First-principles data

compound	symmetry	case	method	remark	result
CaMgSi₂O₆	C2/c	-	HSE06	-	theoretical smallest direct band-gap energy Eg,dir 6.40 eV; theoretical band gap with SOC 6.37 eV
TaNiPt2	I4/mmm	(213) surface, no spin	r²SCAN	-	surface energy per unit area 2.6 J/m^2
MgSnGeCl₆	P4₂nm	-	r2SCAN+rVV10	-	energy above the convex hull 83 meV per atom; cohesive energy of the solid 3.30 eV/atom; volumetric mass density 3.02 g/cm^3; E_form (SOC) -1.383 eV/atom
mercury bismuth arsenide (HgBiAs)	P3m1	(11-20) facet, 4.1 Å film	HSE06	doubtful: this k-mesh is coarse for a metal	surface ionisation energy 4.6 eV
HfWSn	I4/mmm	-	PET-MAD-S 1.6 (machine-learned potential)	-	mean atomic volume 20 Å^3/atom
CsSbSe2	P21/c	-	HSE06, corrected for spin-orbit coupling	-	heat of formation -0.8 eV/atom
NiMn₂Fe₃(PO₄)₆	P1	-	r2SCAN+U	-	energy above the convex hull 80 meV per atom; volumetric mass density 3.52 g/cm^3
Cs₂Pt(CN)₄Cl₂	C2/c	-	r2SCAN shifted to the HSE06 gap	-	static refractive index n(0) 1.71; optical permittivity ε_opt 2.94; refractive index at a wavelength of 589 nm 1.75; birefringence in the long-wavelength limit 0.048; birefringence at 589 nm 0.062; Abbe number (νd) 31
MgZr6Zn	P4/mmm	-	r²SCAN	-	reflectivity at 450 nm 51 %; reflectivity at 550 nm 57 %; reflectivity at 633 nm 62 %; reflectivity at 650 nm 63 %
ordered Ga₀.₇₅Al₀.₂₅P₀.₂₅As₀.₇₅	P3m1	-	HSE06	-	lowest zone-center optical phonon frequency (negative if imaginary) 53.12 1/cm
intermetallic RhHg₂	P4/mmm	-	r2SCAN+rVV10	-	magnetization M 0.0 μB/atom
intermetallic Y₂AgSn₃	Fmmm	Sn-119 Moessbauer spectrometry	r²SCAN	-	average isomer shift relative to CaSnO₃ or SnO₂ 1.99 mm/s
AlPSeS₃	P1	at 300 K	r²SCAN	-	a-axis phonon thermal conductivity κph 5.8 W/m-K; κ_lat (b axis) 5.5 W/m-K; κ_lat (c axis) 6.5 W/m-K
potassium lead oxide (K₂Pb₂O₃)	I2₁3	light: 450, lifetime: 1, gap: HSE06, bands: semilocal	AMSET (on r2SCAN's bands)	-	μn in the cell 83.5 cm²/(V s); hole mobility in the cell 175.7 cm²/(V s)
CuGaTeS	Cc	-2% biaxial strain in the (001) plane	PBEsol	-	strain energy Es 4.853 meV per atom; average in-plane normal stress (+ tensile, − compressive) -1.751 GPa
NaCdBi	Pnma	(201) surface	r2SCAN+rVV10	-	workfunction 3.5 eV
strontium copper oxide (Sr₈Cu₈O₁₇)	C2/m	-	r²SCAN	-	Bader volume averaged over Sr sites 15.5 Å³; Bader volume averaged over Cu sites 11.5 Å³; Bader volume averaged over O sites 12.5 Å³
Ba₆O₃NF₂	C2/m	-	r²SCAN	-	B0 63 GPa
double perovskite NaLa₂TaO₆	-	-	r2SCAN, quasi-harmonic to first order	-	coefficient of linear thermal expansion parallel to c at 300 K from DFT with the r2SCAN functional 16.8 10⁻⁶/K
YNi2Ga	Pmma	-	r²SCAN	-	imaginary dielectric function ε2 (interband only) at 0.5 eV 78; imaginary dielectric function ε2 (interband only) at 0.75 eV 57; imaginary dielectric function ε2 (interband only) at 1 eV 45; imaginary dielectric function ε2 (interband only) at 1.25 eV 31; imaginary dielectric function ε2 (interband only) at 1.5 eV 26; imaginary dielectric function ε2 (interband only) at 2 eV 15
intermetallic La₂IrZnIn	P2₁/m	-	r²SCAN	-	Bader volume averaged over La sites 24.4 Å³; Bader volume averaged over Ir sites 26.8 Å³; Bader volume averaged over Zn sites 19.1 Å³; Bader volume averaged over In sites 34.1 Å³
Y2MnIr3	R-3m	-	r2SCAN + spin-orbit coupling	-	spin part of the magnetisation 0.34 T
Rh₂SeSCl₂	Cm	-	r2SCAN+rVV10	-	energy above the convex hull 21 meV per atom; cohesive energy of the solid 4.10 eV/atom; volumetric mass density 5.35 g/cm^3
ordered Sn₀.₂₅Si₀.₇₅O₂	C2/m	-	r²SCAN	without LO-TO splitting	top zone-centre optical mode 902 1/cm
ordered Ba₀.₇₅Sr₀.₀₅Ca₀.₂ (100)	P4/mmm	10 Ba termination above Ba₅SrCa₄ and, on the other side, Ba₅SrCa₄ termination above 10 Ba	r²SCAN	-	mean surface energy γ 0.32 J/m^2; tensile surface stress averaged over both faces and all in-plane directions 0.2 N/m
strontium silver gold germanide (Sr₂AgAu₆Ge)	C2/m	-	r²SCAN	-	density of states at the Fermi level with spin-orbit coupling 0.33 per eV per atom
intermetallic RuPd₇	Fm-3m	-	r²SCAN	-	magnetization M 0.0 μB/atom
ordered CuZn₀.₅Cd₀.₅GaS₃	P1	+1.2% biaxial strain in the (001) plane	HSE06	-	largest Cd–ligand distance in the first coordination shell 2.610 Å; strain perpendicular to the (001) plane -0.765 %
intermetallic BaRh₂Bi₂	P2₁/m	-	r2SCAN+rVV10	-	elastic modulus c46 -8.0 GPa
YbMnF7	P21	-	r2SCAN+U	-	Vzz(Mn) -1.83 ×10²¹ V/m²; Mn-site field-gradient asymmetry parameter 0.56; magnitude of e²qQ/h at the Mn site 14.6 MHz; highest NQR transition frequency for Mn 4.15 MHz
columbite-type MgNb₂O₆	-	H interstitial	DD-RSH-CAM	-	(0/+) defect level above the top of the valence band 4.71 eV; (0/+) defect level below the bottom of the conduction band 1.82 eV; (−/0) defect level above the top of the valence band 6.43 eV; (−/0) defect level below the bottom of the conduction band 0.10 eV
CuNCO	P2₁/m	-	HSE06+D3	-	theoretical band gap Eg 4.5 eV